Simulation summary

A neutral Mo-on-Ti antisite in TiMoN2 (P-3m1) (36-atom cell) was studied in PBEsol, where its density of electronic states g(E) within roughly 0.4 eV on either side of the Fermi level equals 0.311 states/eV per atom.
Ge5C3 (Pmm2, orthorhombic) was studied in PBEsol, where its density of electronic states g(E) within roughly 0.4 eV on either side of the Fermi level equals 0.112 states/eV per atom.
An Al-for-Si substitution (next to 4 C) in GeSi2C2Sn (P3m1, trigonal) (sublattice concentration 1/8) was studied in LDA (remark: doubtful), where its density of electronic states g(E) within roughly 0.4 eV on either side of the Fermi level equals 0.080 states/eV per atom.
IrRhAl2 (P4/mmm, tetragonal) (superlattice with 1/1 periodicity) was studied in PBEsol, where its density of electronic states g(E) within roughly 0.4 eV on either side of the Fermi level equals 0.269 states/eV per atom, its Voigt–Reuss–Hill shear modulus equals 105.7 GPa, its Young's modulus (Voigt–Reuss–Hill average) equals 274.8 GPa, its direction-averaged Drude plasma frequency equals 4.487 eV, its in-plane Drude plasma frequency equals 4.520 eV and its intraband plasma frequency ω_p (E ∥ c) equals 4.422 eV.
In the lab, Na (Im-3m) shows a shear modulus of 2.53 GPa and a Poisson's ratio of 0.315. In the lab, Na (bcc, Im-3m) shows a Young's modulus of 6.8 GPa. In the lab, Na (cubic, Im-3m) shows a longitudinal speed of sound of 3.181 km/s (0 K). Within PBEsol, hcp sodium is found to have a density of electronic states g(E) within roughly 0.4 eV on either side of the Fermi level of 0.458 states/eV per atom, a Voigt–Reuss–Hill shear modulus of 2.98 GPa, a Young's modulus (Voigt–Reuss–Hill average) of 8.00 GPa, an energy relative to the body-centred cubic (bcc) structure of -0.55 meV atom⁻¹, a Poisson's ratio ν_H in the Hill approximation of 0.344 and a longitudinal sound velocity v_l (polycrystalline) of 3.413 km s⁻¹.
Sn substituting for Al (4-fold site) in InAl3C3 (P-6m2) (8.33% Sn) was studied in r2SCAN, where its density of electronic states g(E) within roughly 0.4 eV on either side of the Fermi level equals 0.179 states/eV per atom.
NbW3S8 (Pm, monoclinic) was studied in LDA, where its density of electronic states g(E) within roughly 0.4 eV on either side of the Fermi level equals 0.400 states/eV per atom.
Zr3TiTe8 (P2/m, monoclinic) was studied in r2SCAN+rVV10 (remark: doubtful: the average over energy may be far from the value at the Fermi level itself, and can even change the other way), where its density of electronic states g(E) within roughly 0.4 eV on either side of the Fermi level equals 0.304 states/eV per atom.
Within PBE, MoW3 (Fm-3m, cubic) is found to have a density of electronic states g(E) within roughly 0.4 eV on either side of the Fermi level of 0.509 states/eV per atom.
Within rev-vdW-DF2, alpha-tungsten is found to have a density of electronic states g(E) within roughly 0.4 eV on either side of the Fermi level of 0.498 states/eV per atom.
Within PBE+D3(BJ), a Nb-for-Ta substitution in TaMoS4 (P-6m2, hexagonal) (sublattice concentration 1/4) (remark: doubtful) is found to have a density of electronic states g(E) within roughly 0.4 eV on either side of the Fermi level of 0.337 states/eV per atom.
HfZrV2Re2 (Pmma, orthorhombic) (superlattice with 2/2 periodicity) was studied in PBE, where its density of electronic states g(E) within roughly 0.4 eV on either side of the Fermi level equals 0.632 states/eV per atom.
A Bi-for-Te substitution (next to 1 Ag, 1 Al and 2 Cd) in AgCd2AlTe4 (Pmm2, orthorhombic) (sublattice concentration 1/16) was studied in PBEsol (remark: doubtful), where its density of electronic states g(E) within roughly 0.4 eV on either side of the Fermi level equals 0.130 states/eV per atom.
SrPd2Ge2 (Fmmm) was studied in SCAN, where its density of electronic states g(E) within roughly 0.4 eV on either side of the Fermi level equals 0.506 states/eV per atom.
Within PBEsol, a Cd-for-Pd substitution (4-fold site) in palladium silicide (Pd2Si) (Pnma, orthorhombic) (sublattice concentration 1/16) is found to have a density of electronic states g(E) within roughly 0.4 eV on either side of the Fermi level of 0.231 states/eV per atom.
AgRh3 (Pm-3m) was studied in PBE (remark: doubtful), where its density of electronic states g(E) within roughly 0.4 eV on either side of the Fermi level equals 1.565 states/eV per atom, its spin polarization P close to the Fermi level equals -10.13 % and its maximum atom-resolved spin moment equals 0.203 Bohr magnetons.
Within PBEsol, gold (Au) (Im-3m, cubic) is found to have a density of electronic states g(E) within roughly 0.4 eV on either side of the Fermi level of 0.305 states/eV per atom and a maximum phonon frequency at Γ (simulation cell) of 154.6 cm^-1.
Within PBE, ZrMo5N6 (C2/m, monoclinic) (in the ZrTi5N6 lattice) is found to have a density of electronic states g(E) within roughly 0.4 eV on either side of the Fermi level of 0.540 states/eV per atom.
Ga5Al5C6As2 (P3m1, trigonal) (biaxially strained by +0.5% in the (0001) plane) was studied in PBEsol, where its density of electronic states g(E) within roughly 0.4 eV on either side of the Fermi level equals 0.107 states/eV per atom, its elastic strain energy equals 0.506 meV atom⁻¹ and its average in-plane normal stress (+ tensile, − compressive) equals 1.423 GPa.
A Cd-for-Au substitution in YAu4Ag (F-43m, cubic) (sublattice concentration 1/16) was studied in PBEsol, where its density of electronic states g(E) within roughly 0.4 eV on either side of the Fermi level equals 0.469 states/eV per atom.
PdSbI (Pca21, orthorhombic) ((001) plane strained biaxially by -4.5%, remaining dimensions unchanged) was studied in PBE+D3(BJ), where its density of electronic states g(E) within roughly 0.4 eV on either side of the Fermi level equals 0.483 states/eV per atom, its elastic strain energy equals 52.60 meV atom⁻¹ and its average in-plane normal stress (+ tensile, − compressive) equals -8.541 GPa.
Within WC, layered LiTiO2 (R-3m) is found to have a density of electronic states g(E) within roughly 0.4 eV on either side of the Fermi level of 0.400 states/eV per atom.
Within RPBE, Li5Sn2 (R-3m, rhombohedral) is found to have a density of electronic states g(E) within roughly 0.4 eV on either side of the Fermi level of 0.169 states/eV per atom.
HfTi3V2N6 (Pmm2, orthorhombic) was studied in WC, where its density of electronic states g(E) within roughly 0.4 eV on either side of the Fermi level equals 0.558 states/eV per atom.
Within optB88-vdW, Mg2AgAuSb2 (P-4m2, tetragonal) is found to have a density of electronic states g(E) within roughly 0.4 eV on either side of the Fermi level of 0.155 states/eV per atom.
A P-for-C substitution (site 1 of 2) in tantalum carbide (TaC) (P63mc, hexagonal) (sublattice concentration 1/16) was studied in PBEsol, where its density of electronic states g(E) within roughly 0.4 eV on either side of the Fermi level equals 0.438 states/eV per atom.
WMo3Te8 (Pm) (+1% uniaxial strain along [010]) was studied in r2SCAN, where its density of electronic states g(E) within roughly 0.4 eV on either side of the Fermi level equals 0.302 states/eV per atom.
Within LDA (VWN), NiRhAl2 (P4/mmm, tetragonal) is found to have a density of electronic states g(E) within roughly 0.4 eV on either side of the Fermi level of 0.493 states/eV per atom.
Within AM05, TaTiRh6 (Fm-3m) is found to have a density of electronic states g(E) within roughly 0.4 eV on either side of the Fermi level of 0.719 states/eV per atom.
Within PBEsol, ZrTi3N4 (Pm-3m, cubic) is found to have a density of electronic states g(E) within roughly 0.4 eV on either side of the Fermi level of 0.413 states/eV per atom, a Voigt–Reuss–Hill shear modulus of 183.5 GPa, a Young's modulus (Voigt–Reuss–Hill average) of 453.5 GPa, a maximum phonon frequency at Γ (simulation cell) of 646.0 cm^-1, an energy relative to the composition-weighted average of TiN and ZrN in their Fm-3m forms of 71.83 meV atom⁻¹ and a Poisson's ratio ν_H in the Hill approximation of 0.235.
CoNiGe4 (R-3m, rhombohedral) was studied in LDA, where its density of electronic states g(E) within roughly 0.4 eV on either side of the Fermi level equals 0.369 states/eV per atom.
Si2CGe (P63mc) was studied in WC, where its density of electronic states g(E) within roughly 0.4 eV on either side of the Fermi level equals 0.198 states/eV per atom.